1. ordered Zn$_{0.5}$Hg$_{0.5}$S (No. 156): DFT (LDA) cell volume 172.5 Å³, number of atoms in the cell 8, volume per atom 21.56 Å³
2. HfZr3O8 (P-4m2): PET-OMat-S (machine-learned potential) unit-cell volume 137.7 Å³, number of atoms in the cell 12, volume per atom 11.48 Å³